| Crystal | Symmetry | Method | Result |
|---|---|---|---|
| CsRb3Mg2I8 | Pm | the Bethe-Salpeter equation (on r2SCAN's bands) | binding energy of the lowest singlet exciton by the Bethe-Salpeter equation 0.536 eV; height of the first bright exciton above the lowest singlet 0.000 meV; separation of the lowest singlet from the first that isn't dark 0.000 meV; total oscillator strength of the first bright exciton 0.92 per nm³; best-polarised oscillator strength of the first bright exciton 2.8 per nm³; height of the lowest singlet exciton above the lowest triplet 116.0 meV |
| AgCdVO4 | Pnma | the Bethe-Salpeter equation (on r2SCAN's bands) | binding energy of the lowest singlet exciton by the Bethe-Salpeter equation 0.553 eV; height of the lowest singlet exciton above the lowest triplet 152.3 meV; best-polarised oscillator strength of the first bright exciton 2.2 per nm³; total oscillator strength of the first bright exciton 0.74 per nm³; separation of the lowest singlet from the first that isn't dark 0.000 meV; height of the first bright exciton above the lowest singlet 13 meV |